Compound  Symmetry  Theory  Remark  Result
gamma-P3N5  Imm2  r2SCAN  -  unit-cell volume (16 atoms) 149.9 Å³; volume per atom 9.370 Å³
Ag2 O9 Os3  Im-3  r2SCAN  -  unit cell volume (Z = 4) 781.2 Å³; volume per atom 13.95 Å³
Si1 Ti3  Pm-3n  PET-OMat-S (machine-learned potential)  -  unit cell volume 124.3 Å³; number of formula units Z 2
Ni1 O4 Te1  P2_1/c  r²SCANh  -  unit-cell volume (12 atoms) 130.2 Å³
N2 W1 Zr1  P-6m2  PBEsol  -  unit cell volume (Z = 1) 43.64 Å³
Co3Ni2Cu  C2/m  r2SCAN  -  conventional cell volume 129.4 Å³; number of formula units Z 2; volume per atom 10.78 Å³
As3 Cs1 Hg4  P4/mmm  revPBE  -  cell volume (Z = 1) 225.9 Å³
Cd3 O8 V2  Cmce  r2SCAN  -  volume of the conventional unit cell (52 atoms) 693.7 Å³; volume per atom 13.34 Å³
AgPbTeF  P4/nmm  BEEF-vdW  -  volume of the unit cell (Z = 2) 191.9 Å³
Co6 Fe1 Pt7  P4/mmm  PET-OMat-S (machine-learned potential)  -  cell volume 189.3 Å³; number of atoms in the cell 14
I-Cu2WS4  -  PET-OMAD-S+D3(BJ) (machine-learned potential)  -  unit cell volume 269.6 Å³; number of atoms in the cell 14
As2SeS2  Cc  r²SCAN+rVV10  -  cell volume V 528.2 Å³; number of atoms in the cell 20; volume per atom 26.41 Å³
Cl6 Li1 Re1  C2/m  BEEF-vdW  -  volume of the conventional unit cell (Z = 2) 423.4 Å³
Ag2 Ba1 S4 Sn1  I222  optB88-vdW  -  unit cell volume (16 atoms) 416.6 Å³
Mg1 O5 Zr2  Cmcm  SevenNet-l3i5 (machine-learned potential)  -  volume of the unit cell 446.6 Å³; number of atoms in the cell 32; volume per atom 13.96 Å³
Ag1 Al12 Au2 Cu1 La4  I4mm  vdW-DF-cx  -  unit cell volume (40 atoms) 821.0 Å³; volume per atom 20.52 Å³
Au4 Cu2 Pd1  P4/mmm  SevenNet-l3i5 (machine-learned potential)  -  volume of the conventional unit cell (7 atoms) 120.1 Å³; volume per atom 17.15 Å³
AgCuPtSn  F-43m  WC  -  cell volume V (16 atoms) 258.5 Å³
As2 Mn2 Ni1 Zn1  C2  r2SCAN  -  volume of the conventional unit cell (Z = 6) 556.2 Å³
Ir2 W3 Zr3  Pmm2  PET-MAD-S 1.6 (machine-learned potential)  -  unit cell volume 138.7 Å³; number of formula units Z 1; volume per atom 17.33 Å³
Ba2 O4 Ti1  P2_1/c  PBEsol  -  volume of the conventional unit cell 485.2 Å³; number of formula units Z 4; volume per atom 17.33 Å³
TaPt5  Cmmm  HSE06  -  cell volume 185.1 Å³; number of formula units Z 2
Pb5 S3 Sn1 Te3  P3m1  r2SCAN  -  unit-cell volume 361.8 Å³; number of formula units Z 1
Ba2CuCoN2  P21/c  r2SCAN  -  volume of the unit cell (36 atoms) 740.2 Å³
P1 V1  I4_1md  r2SCAN  -  unit cell volume (8 atoms) 105.5 Å³
CaPbRu2O6  P4/mmm  MACE-MPA-0 (machine-learned potential)  -  cell volume V 125.3 Å³; number of formula units Z 1
Co6 Mo1 Ta1  P4/mmm  LDA  -  unit cell volume 88.50 Å³; number of atoms in the cell 8
SnZrBr6  R-3  HSEsol  -  unit cell volume (hexagonal axes) 758.5 Å³; number of formula units Z 3
NbTaSi  Ima2  PBEsol  -  unit cell volume 190.8 Å³; number of formula units Z 4
Cu3 K1 S2  C2/m  r²SCAN0  -  unit cell volume (24 atoms) 432.7 Å³
Bi2 Fe1 Sc3 Ti3  P-62m  WC  doubtful  unit cell volume (9 atoms) 181.0 Å³
Hf4 K1 N5  R-3m  r2SCAN  -  cell volume V (hexagonal axes) 387.9 Å³; number of atoms in the cell 30